First-principles data

TlInSe$_2$O$_6$F$_2$ (space group Pm) | r2SCAN+D3(BJ)-ATM | cell volume (Z = 1): 185.2 Å³
AlTi (space group C2/m) | r2SCAN | cell volume V (20 atoms): 360.2 Å³
Co5Mo3 (space group P4/mmm) | EAM (force field) (remark: not the ground state; doubtful: it relaxed to a cell whose proportions differ from the given one's by over 8%) | volume of the unit cell (Z = 1): 104.6 Å³
Cu$_2$GaAlTe$_4$ (space group I$\bar{4}$) | PBEsol | cell volume: 429.8 Å³ | number of formula units Z: 2